Computed values

We ran DFT-r2SCAN on Co8B3C (P422) (remark: doubtful; without LO-TO splitting) and found that its ω_max(Γ) is 548 cm⁻¹. We ran DFT-PBEsol on Sn3SeTe2 (P-3m1) (+1% uniaxial strain along [0001]) (remark: without LO-TO splitting) and found that its ω_max(Γ) is 142 cm⁻¹. We ran MACE-MPA-0 (machine-learned potential) on GaTiLu (P4/nmm) (remark: doubtful: it relaxed to a cell whose proportions differ from the given one's by over 8%; without LO-TO splitting) and found that its ω_max(Γ) is 217 cm⁻¹. We ran DFT-r2SCAN on TiSiSe (P4/nmm) (remark: doubtful: it relaxed to a cell whose proportions differ from the given one's by over 8%; without LO-TO splitting) and found that its ω_max(Γ) is 425 cm⁻¹.